- Pd$_{8}$Ge$_{2}$As in Immm: DFT (r2SCAN) Pd 4d partial density of states at the Fermi level per eV per Pd atom 0.25, Ge 4s partial density of states at the Fermi level per eV per Ge atom 0.056, Ge 4p partial density of states at the Fermi level per eV per Ge atom 0.24, As 4s partial density of states at the Fermi level per eV per As atom 0.059, As 4p partial density of states at the Fermi level per eV per As atom 0.54
- barium gold silicide (BaAu$_{11}$Si) in C2/m: DFT (r2SCAN) unscreened free-electron (Drude) plasma energy 4.20 eV, lowest principal unscreened plasma frequency 3.88 eV, plasmonic quality factor −ε$_{1}$/ε$_{2}$ at 633 nm 0.76, α$_{s}$ (opaque sample) 33 %, daylight transmittance of a 10 nm film 34 %, width of the photon-energy range with hyperbolic dispersion 0.00 eV
- intermetallic Sc$_{5}$RhPt$_{4}$ in P4/mmm: PET-OMAD-S (machine-learned potential) (remark: without LO-TO splitting) highest-frequency Γ mode without LO–TO splitting 287 cm-1
- C$_{16}$H$_{14}$N$_{4}$OS in P-1: r2SCAN+rVV10 electric field gradient (EFG) V$_{zz}$ at oxygen nuclei -14.2 ×10²¹ V/m², (V$_{xx}$ − V$_{yy}$)/V$_{zz}$ at the O site 0.10, size of the O NMR quadrupolar coupling C$_{Q}$ 8.78 MHz, frequency of the uppermost O NQR line 2.63 MHz, electric field gradient (EFG) V$_{zz}$ at sulfur nuclei -21.9 ×10²¹ V/m², (V$_{xx}$ − V$_{yy}$)/V$_{zz}$ at the S site 0.94
- Ti$_{2}$GeC MAX phase: DFT (r2SCAN) ratio of absorption cross-section to particle volume for a small sphere suspended in water at wavelengths of 400 to 700 nm 13 μm²/μm³, ratio of absorption cross-section to particle volume for a small sphere suspended in water at wavelengths of 700 to 1350 nm 6.1 μm²/μm³
- t-HfO$_{2}$(001) on BaO(100): r2SCAN+rVV10 with HSE06 band edges valence band step from BaO to HfO$_{2}$ -4.50 eV, conduction band step from BaO to HfO$_{2}$ -1.42 eV
- gallium tantalum oxide (GaTaO$_{4}$) in Cmmm, absolute temperature 600 K: DFT (r2SCAN) median group velocity of heat-carrying phonons along the direction of highest thermal conductivity 3.4 km/s, median τ of heat-carrying phonons along the κ$_{max}$ direction 1.8 ps
- Mg$_{2}$GeO$_{4}$ in Imma, 12 GPa: DFT (PBEsol) low-frequency dielectric constant 8
- RbCrP2Se2S5 in C2: r2SCAN+rVV10 shifted to the HSE06 gap refractive index n (λ → ∞) 2.36, ε$_{inf}$ 5.57, refractive index n (λ = 589 nm) 2.52, double refraction at long wavelengths 0.174, double refraction for 589 nm light 0.236, Abbe no. 9.7
- zinc scandium indium sulfide (ZnScInS$_{4}$) in Imma: DFT (r2SCAN) rms vibrational amplitude of zinc along a single axis at T = 0 K 0.048 Å, rms vibrational amplitude of scandium along a single axis at T = 0 K 0.049 Å, rms vibrational amplitude of indium along a single axis at T = 0 K 0.041 Å, rms vibrational amplitude of sulfur along a single axis at T = 0 K 0.051 Å
- intermetallic YPt$_{2}$Ag in P4/mmm: DFT (r2SCAN) average Bader volume of Y 12.8 Å3, average Bader volume of Pt 21.0 Å3, average Bader volume of Ag 16.6 Å3
- Ta2SiGe3 in Amm2: DFT (PBEsol) formation energy per atom -0.3 eV per atom